YHBr (space group R-3m) / r2SCAN+rVV10 / unit cell volume (hexagonal axes, Z = 6) 362.3 Å³ / volume per atom 20.13 Å³